{"compound": "InCu2Ca", "space_group": "Fm-3m", "method": "WC", "volume of the conventional unit cell (16 atoms) [Å³]": 286.2, "volume per atom [Å³]": 17.89}
{"compound": "Al2TeS", "space_group": "C2/m", "method": "rev-vdW-DF2", "cell volume [Å³]": 429.3, "number of formula units Z": 4, "volume per atom [Å³]": 26.83}
{"compound": "PbAlF7", "space_group": "Imma", "method": "r²SCAN", "cell volume V [Å³]": 544.0, "number of atoms in the cell": 36}
{"compound": "γ′-AlNi3", "method": "MACE-MPA-0 (machine-learned potential)", "conventional cell volume [Å³]": 45.17, "number of formula units Z": 1}
{"compound": "Mn3BiSb5O18", "space_group": "P3", "method": "r²SCAN+U", "cell volume V (27 atoms) [Å³]": 325.9, "volume per atom [Å³]": 12.07}
{"compound": "ZnLa2Sb4", "space_group": "P-4m2", "method": "r²SCAN", "cell volume V (Z = 1) [Å³]": 202.3}
{"compound": "AgOsSc2", "space_group": "P4/mmm", "method": "SevenNet-0 (machine-learned potential)", "unit-cell volume (Z = 1) [Å³]": 74.04}
{"compound": "CuKH2", "space_group": "I-42d", "method": "AM05", "cell volume (16 atoms) [Å³]": 214.6}